Simulation summary

DFT-PBEsol predicts that Cd6SeSTe4 (space group C2, #5) (remark: doubtful: it relaxed to a cell whose proportions differ from the given one's by over 8%) has a unit cell volume (24 atoms) of 669.7 Å³. mBEEF gives titanium sulfide (Ti2S) (space group P63/mmc, #194) a unit cell volume (6 atoms) of 95.65 Å³. DFT-r2SCAN gives TbMg6Ru (space group P4mm) a unit cell volume of 346.7 Å³, a number of atoms in the cell of 16 and a volume per atom of 21.67 Å³. PET-OMat-S+D3(BJ) (machine-learned potential) gives lithium titanium nitride (Li2TiN2) (space group P-3m1, #164) a unit cell volume (Z = 1) of 42.52 Å³. DFT-r2SCAN gives scandium cobalt tin germanide (Sc3Co3SnGe2) (space group P-62m, #189) a unit cell volume (Z = 1) of 148.0 Å³ and a volume per atom of 16.44 Å³. DFT-r2SCAN gives strontium cadmium antimonide (SrCd2Sb2) (space group P-3m1, #164) a unit cell volume (Z = 1) of 153.9 Å³. DFT-PBEsol predicts that CuGaSn intermetallic (space group P4/nmm, #129) has a unit cell volume of 112.8 Å³, a number of formula units Z of 2 and a volume per atom of 18.79 Å³. DFT-PBEsol gives lanthanum niobium silicide (LaNbSi3) (space group P63/mmc, #194) a unit cell volume (10 atoms) of 189.9 Å³. DFT-r2SCAN gives Zr2Ta4Mo2Si3Ge (space group C2, #5) a unit cell volume of 397.5 Å³ and a number of atoms in the cell of 24. DFT-r2SCAN predicts that Mo3Ge4Si2 (space group P4/nmm, #129) has a unit cell volume of 274.9 Å³, a number of atoms in the cell of 18 and a volume per atom of 15.27 Å³. DFT-PBEsol predicts that In4AlN4Sb (space group Imm2, #44) has a unit cell volume of 347.5 Å³ and a number of formula units Z of 2. DFT-r2SCAN gives CsTaO3 (space group R-3) a unit cell volume (hexagonal axes, 30 atoms) of 543.5 Å³. PBE+D3(BJ) gives NbVS3Te (space group P3m1) a unit cell volume of 115.7 Å³ and a number of formula units Z of 1. DFT-r2SCAN gives Gd2Co7B3 (space group P6/mmm) a unit cell volume (24 atoms) of 279.1 Å³. r2SCAN-L gives gold indium bismuth antimonide (Au2In2BiSb) (space group R3m, #160) a unit cell volume (hexagonal axes, 18 atoms) of 475.9 Å³. DFT-r2SCAN predicts that europium scandium aluminum oxide (EuScAl2O6) (space group Pmc21, #26) has a unit cell volume of 198.0 Å³, a number of formula units Z of 2 and a volume per atom of 9.900 Å³. r2SCAN+U gives Mg7Th2O11 (space group P4/nmm) a unit cell volume (Z = 4) of 878.4 Å³ and a volume per atom of 10.98 Å³. DFT-r2SCAN gives half-Heusler NbCoSb a unit cell volume of 209.3 Å³ and a number of atoms in the cell of 12. DFT-HSE06 predicts that CoNiAl2 intermetallic (space group P4/mmm, #123) has a unit cell volume of 45.79 Å³ and a number of formula units Z of 1. PET-OMat-S (machine-learned potential) gives Zn2LaTaN4 (space group I-4m2) a unit cell volume of 215.7 Å³ and a number of formula units Z of 2. r2SCAN+rVV10 gives BiB3S6 (space group Pa-3, #205) a unit cell volume (80 atoms) of 1394 Å³. DFT-PBEsol gives SiWO4 (space group Cmmm, #65) a unit cell volume of 112.7 Å³ and a number of atoms in the cell of 12. Stillinger-Weber (force field) gives hexagonal zinc(II) selenide a unit cell volume (Z = 2) of 91.09 Å³. HSEsol predicts that Li2BeGeS4 (space group Pmn21, #31) has a unit cell volume of 286.6 Å³ and a number of formula units Z of 2. DFT-r2SCAN predicts that silver cadmium vanadium oxide (AgCdVO4) (space group Pnma, #62) has a unit cell volume (28 atoms) of 374.6 Å³. SG4 predicts that titanium zinc gallium germanide (Ti10Zn8GaGe) (space group I4/mmm, #139) has a unit cell volume (Z = 2) of 597.6 Å³. DFT-r2SCAN predicts that lead mercury tin selenide (Pb2HgSn3Se6) (space group C2/m, #12) has a unit cell volume (24 atoms) of 676.5 Å³ and a volume per atom of 28.19 Å³. DFT-r2SCAN predicts that cesium magnesium iodide (Cs4MgI6) (space group R-3c, #167) has a unit cell volume (hexagonal axes) of 3318 Å³ and a number of atoms in the cell of 66. PET-OMat-S (machine-learned potential) gives cobalt nickel silicide (CoNiSi4) (space group P4/mmm, #123) a unit cell volume (6 atoms) of 77.64 Å³ and a volume per atom of 12.94 Å³. DFT-PBEsol predicts that yttrium aluminum carbide (YAl3C3) (space group P63/mmc, #194) has a unit cell volume (14 atoms) of 173.5 Å³ and a volume per atom of 12.39 Å³. DFT-r2SCAN gives Hf12TlPbGe4C6 (space group P-6) a unit cell volume (24 atoms) of 397.2 Å³. DFT-r2SCAN gives gold (space group Fm-3m, #225) a unit cell volume (4 atoms) of 71.19 Å³.